Computed values

| compound | space group | theory | result |
|---|---|---|---|
| rhombohedral Pb3MgCl8 (lead magnesium chloride) | R-3m | r2SCAN+rVV10 shifted to the HSE06 gap | ordinary-ray index of refraction at a wavelength of 589 nm 2.06; refractive index along the c axis at 589 nm 1.94 |
| La6RhBr10 | P-1 | r2SCAN+rVV10 shifted to the HSE06 gap | index of refraction at 45° to the a-axis for a wavelength of 589 nm 1.77; n(589 nm) at 36° from c 1.90; real part of the refractive index at 589 nm with the electric field 19° off the b axis 2.15 |
| monoclinic MgMnP4O12 | C2/c | r2SCAN+U shifted to the HSE06 gap | RI at 589 nm (almost normal to the bc plane) 1.59; refractive index n along [010] at λ = 589 nm 1.60; n(589 nm) at 10° from c 1.62 |
| HgCdSe2 | Cm | r2SCAN+rVV10 shifted to the HSE06 gap | n(589 nm) at 19° from c 2.79; index of refraction at 47° to the a-axis for a wavelength of 589 nm 2.81; refractive index n along [010] at λ = 589 nm 2.81 |
| orthorhombic K2Ni3Se4 (potassium nickel selenide) | Fddd | r2SCAN shifted to the HSE06 gap | refractive index at 589 nm for light polarized along a 3.05; refractive index n along [010] at λ = 589 nm 3.05; refractive index along the c axis at 589 nm 3.28 |
| monoclinic Ag2HgSnTe3S | Cm | r2SCAN+rVV10 shifted to the HSE06 gap | index of refraction at 4° to the a-axis for a wavelength of 589 nm 2.88; refractive index (589 nm, nearly ⊥ ab plane) 3.28; refractive index n along [010] at λ = 589 nm 3.38 |
| rhombohedral Cs3Tl3PbCl8 (cesium thallium lead chloride) | R-3m | r2SCAN+rVV10 shifted to the HSE06 gap | ordinary-ray index of refraction at a wavelength of 589 nm 1.83; refractive index along the c axis at 589 nm 1.82 |
| monoclinic Sr2(C2HO4)2(C2O4)·2H2O | P2_1/c | r2SCAN+rVV10 shifted to the HSE06 gap | refractive index (589 nm, nearly ⊥ ab plane) 1.56; index of refraction at 9° to the a-axis for a wavelength of 589 nm 1.62; refractive index n along [010] at λ = 589 nm 1.66 |